Simulation summary

We ran r2SCAN+D4 on orthorhombic MoS₆W₂ (space group No. 63) and found that its cell volume (36 atoms) is 655.6 Å³ and its volume per atom is 18.21 Å³.
We ran rVV10 on monoclinic C₂₈H₂₀N₂O₄ (space group No. 15) and found that its unit-cell volume is 2008 Å³ and its number of formula units Z is 4.